Simulation summary

- AgCd2AlS4 (I-42m), (101) surface: DFT (r2SCAN) (remark: may be polar) surface energy 0.69 J/m²
- (110)-oriented cubic AlRhRuSi surface (F$\bar{4}$3m), d$_{slab}$ = 8.3 Å: r²SCAN+D3(BJ) surface energy 2.17 J/m²
- Mg3FeGeO6 (C2), (021) surface: DFT (r2SCAN) surface energy 1.15 J/m²
- (101)-oriented orthorhombic ReRbO$_{4}$ surface (Pnma): r²SCAN+rVV10 surface energy 0.25 J/m²
- BaHfN2 (P4/nmm), (100) surface, ending in BaHfN2 over BaHfN2: DFT (r2SCAN) surface energy 1.17 J/m²
- Dy$_{3}$SnC (dysprosium tin carbide) (#221), (210) facet: DFT (r2SCAN) surface energy 1.42 J/m²
- (11$\bar{2}$0)-oriented rhombohedral Fe$_{5}$TiSi$_{4}$ surface (R$\bar{3}$m), ISPIN = 1: DFT (r2SCAN) surface energy 2.41 J/m²
- (100)-oriented tetragonal Bi$_{2}$InTi$_{5}$ surface (I4/mcm), d$_{slab}$ = 10.6 Å: DFT (r2SCAN) surface energy 1.36 J/m²
- In2Ta4O11 (R-3c), (11-26) surface: DFT (r2SCAN) surface energy 0.81 J/m²
- (103)-oriented tetragonal In$_{2}$CdGeAs$_{4}$ surface (I$\bar{4}$2m): r²SCAN+rVV10 surface energy 0.76 J/m²
- (301)-oriented orthorhombic perovskite CoLuO$_{3}$ surface, ISPIN = 1: DFT (r2SCAN) (remark: may be polar) surface energy 2.00 J/m²
- (131)-oriented orthorhombic NiLaGe$_{2}$ surface (Cmcm), ISPIN = 1: DFT (r2SCAN) surface energy 1.09 J/m²